| crystal | space group | system | theory | result |
|---|---|---|---|---|
| RuSi$_{0.233}$Sc$_{0.767}$ | Pm$\bar{3}$m, No. 221 | substitutionally disordered alloy | DFT (r2SCAN) | mean separation between nearest-neighbor ruthenium and silicon atoms 2.62 Å; mean separation between nearest-neighbor ruthenium and scandium atoms 2.74 Å |
| AuPd$_2$V | Pmmm, No. 47 | - | DFT (r2SCAN) | theoretical band-gap energy (incl. SOC) 0.00 eV |
| Cs$_2$Cu$_3$F$_{10}$Ni | P$\bar{1}$, No. 2 | - | hybrid DFT (HSE06) | theoretical smallest direct band-gap energy E$_g$,dir 4.38 eV |
| MnNb$_4$Rh$_5$ | P4/mmm, No. 123 | - | DFT (r2SCAN) | shear modulus G 80.1 GPa; Young's modulus (Y) 214 GPa; transverse contraction ratio 0.34; mass per unit volume 10.2 g/cm3; K 217 GPa; Ranganathan–Ostoja-Starzewski anisotropy index 0.89 |
| G-La2Si2O7 | P21/c | - | DFT (r2SCAN) | K$_0$ 88 GPa |
| HfSi2 | P6222 | - | DFT (r2SCAN) | Hf-site V$_{zz}$ 4.77 ×10²¹ V/m²; EFG asymmetry parameter η at the Hf site 0.01; magnitude of e²qQ/h at the Hf site 389 MHz; highest Hf NQR frequency 83.3 MHz; Si-site V$_{zz}$ -2.95 ×10²¹ V/m²; EFG asymmetry parameter η at the Si site 0.45 |
| Al$_3$CrGe$_2$Hf$_3$ | P31m, No. 157 | - | PBEsol+DMFT | largest screened d-shell local moment in the paramagnetic phase 0.624 μ_B; largest instantaneous d-shell magnetic moment 2.081 μ_B |
| MgFe6Ga6 | Immm | - | DFT (r2SCAN) | ΔE$_f$ -0.14 eV atom⁻¹ |